Computed values

According to PBEsol, CaMg<sub>2</sub>InO (space group P4/mmm, #123) has a unit cell volume (5 atoms) of 91.82 Å³.